| crystal | symmetry | case | functional | remark | result | measured |
|---|---|---|---|---|---|---|
| monoclinic LiNiO2 | C2/m | - | r2SCAN+U | - | E_hull 6 meV atom⁻¹; D_calc 4.84 g/cm3 | LiNiO2 (R-3m): density = 4.78 g/cm³ |
| 2H-AgCoO2 | - | hydrogen in an interstitial position, in the growth that favours it most | r2SCAN with HSE06 band edges | - | E_f(q = +1, EF = E_VBM) 0.37 eV; E_f(q = 0, EF = E_VBM) 2.52 eV; E_f(q = -1, EF = E_VBM) 5.78 eV | - |
| monoclinic C10H6AgNO2 | C2/c | - | r2SCAN+rVV10 shifted to the HSE06 gap | - | photon energy at which the direct absorption coefficient reaches 1 μm⁻¹ 3.66 eV; calculated absorption onset relative to the band gap 0.68 eV; photon energy at which the direct absorption coefficient reaches 10 μm⁻¹ 4.15 eV; optical absorption coefficient for vertical transitions at a wavelength of 589 nm 0.00 per μm; ideal solar cell efficiency for a 0.5 μm thick absorber with direct absorption only 1.8 % | - |
| Ba6IrO2 | C2/c | - | r2SCAN+rVV10 | metallic, and in good metals electrons carry most of the heat | Pugh's ductility index (B/G) 1.75; longitudinal speed of sound 2.02 km s⁻¹; shear wave velocity 1.15 km s⁻¹; mean acoustic wave velocity 1.28 km s⁻¹; characteristic Debye temperature Θ 109 K; minimum phonon thermal conductivity 0.20 W/(m·K) | - |
| minrecordite CaZn(CO3)2 | - | - | r2SCAN meta-GGA | - | centroid of the Ca-projected phonon DOS 211 cm⁻¹; centroid of the Zn-projected phonon DOS 165 cm⁻¹; centroid of the C-projected phonon DOS 1013 cm⁻¹; centroid of the O-projected phonon DOS 517 cm⁻¹ | - |
| Cs2IrCl2F4 | I4/mmm | - | r2SCAN+rVV10 | - | energy separation between the spin-up and spin-down valence band maxima 0.21 eV; onset of opposite-spin states above the bottom of the conduction band 1.77 eV | - |
| suolunite (Ca2Si2O5(OH)2·H2O) | - | - | r2SCAN meta-GGA | - | average QTAIM atomic volume of Ca 11.9 Å³; average QTAIM atomic volume of H 1.5 Å³; average QTAIM atomic volume of Si 2.8 Å³; average QTAIM atomic volume of O 16.1 Å³ | - |
| vertical ScOBr/In2Se3-oct heterostructure of monolayers | - | - | r2SCAN+rVV10 | - | interlayer binding energy per unit area 10.1 meV Å⁻²; van der Waals gap 3.52 angstrom; interface dipole -0.0320 eV | - |
| R-3m SrCN2(01-12) on P-4m2 CdZnTe2(100) [zincblende (110)] | - | - | r2SCAN+rVV10 | - | ideal work of separation (W_sep) 0.428 J m-2; shortest interfacial contact distance 2.35 angstrom; interface dipole -1.53 eV | - |
| tetragonal Mg4Cu4AsP3 | I4mm | - | MACE-MPA-0 (machine-learned potential) | - | K0 94 GPa | - |
| monoclinic Ag2Cu3In | Cm | - | N12 | doubtful: it includes the strain energy of another functional's geometry | enthalpy of formation 0.04 eV atom⁻¹ | - |
| HgMnI2 | R-3m | - | r2SCAN+U+rVV10 | - | Mn–I nearest-neighbor distance 2.90 angstrom; Hg–I nearest-neighbor distance 3.90 angstrom | - |
| trigonal Sn4Pb | P-3m1 | - | MACE-MPA-0 (machine-learned potential) | - | K0 43 GPa | - |
| In2TeS2 | I41md | - | r2SCAN and r2SCAN+rVV10 | signs depend on the cell's orientation | r33 (electronic contribution) -1.65 pm/V; r51 (electronic contribution) 0.61 pm/V; r13 (electronic contribution) 0.58 pm/V | - |
| Sc2Rh3Si | R-3m | - | r2SCAN meta-GGA | - | imaginary part of the dielectric constant due to interband transitions at 0.5 eV 49; imaginary part of the dielectric constant due to interband transitions at 0.75 eV 33; imaginary part of the dielectric constant due to interband transitions at 1 eV 31; imaginary part of the dielectric constant due to interband transitions at 1.25 eV 37; imaginary part of the dielectric constant due to interband transitions at 1.5 eV 35; imaginary part of the dielectric constant due to interband transitions at 2 eV 29 | - |
| hexagonal Li2TaNbO4 | P-6m2 | - | r2SCAN shifted to the HSE06 gap | - | calculated absorption onset relative to the band gap 0.01 eV; photon energy at which the direct absorption coefficient reaches 10 μm⁻¹ 2.81 eV; optical absorption coefficient for vertical transitions at a wavelength of 589 nm 0.00 per μm; ideal solar cell efficiency for a 0.5 μm thick absorber with direct absorption only 16.3 % | - |
| orthorhombic TiNb2Ni3Cu3Al3 | Imm2 | - | r2SCAN meta-GGA | - | DOS within ~0.4 eV of EF 0.396 states/eV per atom; isotropic shear modulus μ (Hill approximation) 63.35 GPa; VRH Young's modulus 169.8 GPa; enthalpy of mixing ΔH_mix from the F-43m end members TiNiCuAl and NbNiCuAl -15.04 meV atom⁻¹; Voigt-Reuss-Hill Poisson ratio ν_VRH 0.340; longitudinal wave velocity of the polycrystalline aggregate 6.075 km s⁻¹ | - |
| PbPtCrO6 | P-31c | - | r2SCAN meta-GGA | - | electron mass m* in the basal (ab) plane 8.3 m0; electron effective mass along [001] 3.1 m0 | - |
| orthorhombic MnCuZnGa | Pmmm | - | r2SCAN meta-GGA | - | single-crystal elastic constant C11 160 GPa; single-crystal elastic constant C12 76.4 GPa; single-crystal elastic constant C13 81.2 GPa; single-crystal elastic constant C22 182 GPa; single-crystal elastic constant C23 79.2 GPa; single-crystal elastic constant C33 174 GPa | - |
| rhombohedral ThNi3 | R-3m | (01-18) surface, no spin | r2SCAN+rVV10 | - | work function φ 3.66 eV | - |
| orthorhombic GeSi5C6 | C222 | - | PET-OMAD-S (machine-learned potential) | - | enthalpy of formation -0.16 eV atom⁻¹ | - |
| ScRu2Al | P4/mmm | - | r2SCAN meta-GGA | - | K0 182 GPa | - |
| Mg2HgTe3 | Imm2 | temperature: 300, mass of: Hg, mass: 24.3 | Boltzmann equation in r2SCAN+rVV10, with Hg's mass set to 24.3 | - | relative coherence contribution to the lattice thermal conductivity at 300 K (BTE, r2SCAN, one element's mass changed) 2.63 %; Γ_4ph/Γ_total of heat-carrying phonons at 300 K (r2SCAN, BTE, mass of one element changed) 30.4 %; phonon MFP at 50% κL accumulation at 300 K from the r2SCAN BTE with the atomic mass of one element modified 110.2 nm; lattice thermal conductivity along the a axis at 300 K from the Boltzmann transport equation in r2SCAN with the atomic mass of one element changed 4.39 W/(m·K); phonon thermal conductivity along the b axis at T = 300 K from r²SCAN Boltzmann transport calculations with the mass of one atomic species modified 3.54 W/(m·K); κL along c at 300 K (r2SCAN BTE, mass of one atomic species changed) 3.86 W/(m·K) | - |
| orthorhombic LiSb2F7 | Pnma | - | HSE06 hybrid DFT | - | calculated band-gap energy 5.93 eV | - |